First-principles data

IrRuHfMg in F4̄3m, #216; r²SCAN; shortest Hf–Ru distance 2.74 Å; shortest Mg–Ir distance 2.74 Å; shortest Mg–Ru distance 2.74 Å
GaCoTi in R3m, #160; r²SCAN; shortest Co–Co distance 2.36 Å; shortest Ti–Co distance 2.39 Å; shortest Co–Ga distance 2.42 Å
CuInSiO4 in Imma; PBEsol+D3(BJ); calculated band gap 0.27 eV
Ag3Sb4Te8 in C2/m, 121Sb Mössbauer spectrum; r2SCAN+rVV10; average isomer shift relative to InSb -5.10 mm/s